Simulation summary

Formula	Space group	Theory	Result
HgP2	R3m, rhombohedral	r2SCAN+rVV10	spontaneous polarization Ps 1.6 μC/cm2; upper bound on the polarization switching barrier 3.4 meV per atom; upper bound on the polar well depth 2.2 meV per atom; excess energy of the non-polar reference phase over the polar crystal 2.2 meV per atom
LaTiVO6	P3, trigonal	r2SCAN meta-GGA	spontaneous polarization Ps 13.8 μC/cm2; upper bound on the polarization switching barrier 18.3 meV per atom; upper bound on the polar well depth 18.3 meV per atom; intrinsic coercive field Ec (upper bound) 25.5 MV/cm; excess energy of the non-polar reference phase over the polar crystal 18.3 meV per atom
BaLaON	Pmc2_1, orthorhombic	r2SCAN meta-GGA	spontaneous polarization Ps 53.6 μC/cm2; upper bound on the polarization switching barrier 23.0 meV per atom; upper bound on the polar well depth 23.0 meV per atom; intrinsic coercive field Ec (upper bound) 7.7 MV/cm; excess energy of the non-polar reference phase over the polar crystal 23.0 meV per atom
monoclinic Nb12WO33	-	r2SCAN meta-GGA	spontaneous polarization Ps 19.8 μC/cm2; upper bound on the polarization switching barrier 79.3 meV per atom; upper bound on the polar well depth 79.3 meV per atom; intrinsic coercive field Ec (upper bound) 79.3 MV/cm; excess energy of the non-polar reference phase over the polar crystal 79.3 meV per atom
wurtzite magnesium telluride	-	r2SCAN+rVV10	spontaneous polarization Ps 43.8 μC/cm2; upper bound on the polarization switching barrier 85.2 meV per atom; upper bound on the polar well depth 85.2 meV per atom; intrinsic coercive field Ec (upper bound) 25.1 MV/cm; excess energy of the non-polar reference phase over the polar crystal 85.2 meV per atom
CsGeB3O7	Pna2_1, orthorhombic	r2SCAN meta-GGA	spontaneous polarization Ps 1.2 μC/cm2; upper bound on the polarization switching barrier 30.0 meV per atom; upper bound on the polar well depth 30.0 meV per atom; excess energy of the non-polar reference phase over the polar crystal 30.0 meV per atom